| Compound | Symmetry | Method | Result |
|---|---|---|---|
| La4PtO8 | Cmmm | DFT-PBEsol | volume of the conventional unit cell 366.5 Å³; number of formula units Z 2 |
| CoPtGa2Te6 | P2_1/m | r2SCAN+rVV10 | conventional cell volume 551.2 Å³; number of atoms in the cell 20; volume per atom 27.56 Å³ |
| ordered Ti0.5Hf0.5O2 | Cmmm | AM05 | unit-cell volume (12 atoms) 137.4 Å³ |
| Ta2NbCo6Ga3 | Immm | DFT-r2SCAN | unit cell volume 310.5 Å³; number of formula units Z 2 |
| wurtzite InAs | P63mc | GFN1-xTB (tight binding) | unit cell volume (Z = 2) 112.5 Å³ |
| Pb2Zn3S2Se3 | R3m | r2SCAN50 | conventional cell volume (hexagonal axes) 805.5 Å³; number of formula units Z 3 |
| NaLi2Co(CO3)(PO4) | P2_1 | r2SCAN+U | conventional cell volume 274.3 Å³; number of atoms in the cell 26 |
| rock-salt stannous telluride | - | LAK | unit-cell volume 279.8 Å³; number of atoms in the cell 8 |